First-principles data

Ir2SiO6 in No. 62 was studied in r2SCAN, where its unit-cell volume equals 394.6 Å³ and its number of formula units Z equals 4.
La3Pt7Ag2 in R-3m was studied in r2SCAN, where its unit-cell volume (hexagonal axes, Z = 3) equals 710.3 Å³.
Within optB86b-vdW, AlB2-type yttrium diboride is found to have a unit-cell volume of 36.06 Å³, a number of atoms in the cell of 3 and a volume per atom of 12.02 Å³.
Within rVV10, Sn4HfSe9Te in No. 156 is found to have a unit-cell volume (15 atoms) of 410.8 Å³ and a volume per atom of 27.39 Å³.
Ag2BaF4 in No. 62 was studied in r2SCAN, where its unit-cell volume (28 atoms) equals 451.4 Å³.
Within rev-vdW-DF2, GaAsTe in No. 26 is found to have a unit-cell volume of 353.8 Å³ and a number of formula units Z of 4.
InBi3SSeTe4 in Cm was studied in rVV10, where its unit-cell volume equals 652.1 Å³, its number of formula units Z equals 2 and its volume per atom equals 32.61 Å³.
ScAuSnS4 in Imma was studied in HSE06, where its unit-cell volume equals 612.9 Å³ and its number of atoms in the cell equals 28.
Hg3As2I2 in C2/m was studied in r2SCAN+D3(BJ), where its unit-cell volume equals 436.6 Å³ and its number of atoms in the cell equals 14.
CsBr3 in R-3m was studied in PBEsol, where its unit-cell volume (hexagonal axes) equals 680.2 Å³ and its number of formula units Z equals 3.
Within r2SCAN, Mn2MgSr2P2O2 in No. 166 is found to have a unit-cell volume (hexagonal axes, 27 atoms) of 547.6 Å³ and a volume per atom of 20.28 Å³.
Within HSE06+D3, BiLuO4 in No. 141 is found to have a unit-cell volume of 351.4 Å³ and a number of formula units Z of 4.
Within PET-OMat-S+D3(BJ) (machine-learned potential), Sb6S2Se3Te4 in No. 8 is found to have a unit-cell volume of 845.7 Å³ and a number of formula units Z of 2.
Within r2SCAN+rVV10, Ag2Cs3O4 in No. 63 is found to have a unit-cell volume (Z = 4) of 796.3 Å³.
Within r2SCAN, NaNiCl4 in Fdd2 is found to have a unit-cell volume of 1079 Å³, a number of atoms in the cell of 48 and a volume per atom of 22.47 Å³.
Within PBEsol0, MoCs2OF5 in No. 107 is found to have a unit-cell volume (Z = 2) of 374.2 Å³ and a volume per atom of 20.79 Å³.
PtCaF5 in No. 15 was studied in r2SCAN, where its unit-cell volume (Z = 4) equals 446.0 Å³.
MoYF6 in No. 148 was studied in r2SCAN+U, where its unit-cell volume (hexagonal axes, Z = 3) equals 428.9 Å³ and its volume per atom equals 17.87 Å³.
Ta2Zr4Si5 in No. 12 was studied in HSE03+SOC, where its unit-cell volume (22 atoms) equals 430.8 Å³.
SnFeSi in No. 139 was studied in GAM, where its unit-cell volume (Z = 4) equals 183.8 Å³.
V2CaO5 in No. 63 was studied in r2SCAN+U+rVV10, where its unit-cell volume equals 456.3 Å³ and its number of formula units Z equals 4.
Ti6Al2P in P-62m was studied in r2SCAN, where its unit-cell volume (Z = 1) equals 145.6 Å³ and its volume per atom equals 16.18 Å³.
Within r2SCAN+rVV10, PtHf2S5 in P1 is found to have a unit-cell volume of 1699 Å³ and a number of atoms in the cell of 80.
TiPd7 in I4/mmm was studied in PBEsol, where its unit-cell volume (Z = 2) equals 232.2 Å³.
Within r2SCAN, Mg3Lu3Ir2Au in P-62m is found to have a unit-cell volume (9 atoms) of 180.9 Å³.
Within r2SCAN, Th8C in Fm-3m is found to have a unit-cell volume of 1066 Å³ and a number of atoms in the cell of 36.
Within r2SCAN, MoTaC in No. 129 is found to have a unit-cell volume (6 atoms) of 77.10 Å³.
cobalt(II) iodide in No. 164 was studied in rev-vdW-DF2, where its unit-cell volume (3 atoms) equals 80.06 Å³.
LaRhO3 in R-3c was studied in MACE-MPA-0 (machine-learned potential), where its unit-cell volume (hexagonal axes, 30 atoms) equals 384.1 Å³.
Within r2SCAN, Cd2MgTeSe2 in No. 12 is found to have a unit-cell volume of 287.9 Å³ and a number of formula units Z of 2.
Within r2SCAN, AgCo4Nb in No. 216 (remark: doubtful) is found to have a unit-cell volume of 308.7 Å³ and a number of atoms in the cell of 24.
Al3Rh in No. 221 was studied in PBE, where its unit-cell volume (Z = 1) equals 58.17 Å³ and its volume per atom equals 14.54 Å³.